Calculated properties

formula & space group & case & functional & atomic volume [A^3/atom] \\
\hline
Br6 Cs2 Hg1 Pd1 & I4/mmm & -2% [100] uniaxial strain & HSE06 & 36.4 \\
Cd1 Mg1 N12 Zr8 & P2/m & - & r2SCAN & 13.2 \\